{"compound": "Mg7Hg4", "space_group": "Ibam", "method": "DFT-r2SCAN", "magnetic moment [μB per formula unit]": 0.00}
{"compound": "Cu4HfW3O16 (copper hafnium tungsten oxide)", "space_group": "No. 1", "method": "DFT-r2SCAN", "remark": "the magnetic order is undecided", "net moment [μB/formula unit]": 0.00}